Computed values

According to DFT-r2SCAN, La2PdSi2 (C2/m, no. 12) has a Si–Si nearest-neighbor distance of 2.38 angstrom, a Pd–Si nearest-neighbor distance of 2.52 angstrom and a La–Si nearest-neighbor distance of 3.09 angstrom.

At the DFT-r2SCAN level, PaGeO4Cl (C2/m, no. 12) shows an E_f of -2.68 eV atom⁻¹.